First-principles data

[DFT-r2SCAN] Sn2Ga2Y [Cmcm]: states at Fermi level with spin-orbit coupling = 0.39 per eV per atom